Computed values

PBE+D3(BJ) gives NbIr2BiS8 [No. 31] a unit cell volume of 477.9 Å³ and a number of atoms in the cell of 24.

DFT (r2SCAN) predicts that OsNdSi3 [No. 107] has a volume of the conventional unit cell of 178.8 Å³ and a number of atoms in the cell of 10.

PW91 gives AlSb [No. 216] a cell volume V (8 atoms) of 239.5 Å³.

DFT (r2SCAN) predicts that Sc4PTe2S [P2/m] has a unit-cell volume (Z = 1) of 173.0 Å³.

DFT (PBE) predicts that rhombohedral ZrPbO3 [No. 160] has a volume of the conventional unit cell (hexagonal axes, Z = 3) of 225.9 Å³ and a volume per atom of 15.06 Å³.

LAK gives CrCl2 [No. 58] a conventional cell volume of 142.0 Å³ and a number of atoms in the cell of 6.

rev-vdW-DF2 predicts that MnP-type RhGe has a unit-cell volume (Z = 4) of 122.1 Å³.

r²SCAN+U predicts that Mo2MnO7 [No. 148] has a cell volume (hexagonal axes, Z = 3) of 588.3 Å³ and a volume per atom of 19.61 Å³.

DFT (r2SCAN) gives CuAu2FrS2 [No. 12] a conventional cell volume of 361.5 Å³, a number of formula units Z of 2 and a volume per atom of 30.13 Å³.

PET-MAD-S 1.6 (machine-learned potential) gives Al3MgCa2 [No. 166] a cell volume (hexagonal axes, Z = 3) of 411.0 Å³.

PET-OMAD-S (machine-learned potential) predicts that Zn4CuCa2Ge3 [No. 115] has a cell volume of 178.4 Å³ and a number of formula units Z of 1.

DFT (r2SCAN) predicts that SnGe3STe3 [No. 6] has a cell volume V of 224.7 Å³ and a number of formula units Z of 1.